First-principles data

r²SCAN + spin-orbit coupling run on MgLi₂Br₄ [Cmmm], negative charge carriers (e⁻) finished: highest power factor over relaxation time (300 K) = 2.4 ×10¹⁰ W/(m K² s), highest power factor over relaxation time (600 K) = 6.6 ×10¹⁰ W/(m K² s), highest power factor over relaxation time (900 K) = 14 ×10¹⁰ W/(m K² s)
HSE06 + spin-orbit coupling run on Sn₂RuNiNb₂ [I-42d], p-type transport finished: highest power factor over relaxation time (300 K) = 20 ×10¹⁰ W/(m K² s), highest power factor over relaxation time (600 K) = 51 ×10¹⁰ W/(m K² s), highest power factor over relaxation time (900 K) = 70 ×10¹⁰ W/(m K² s)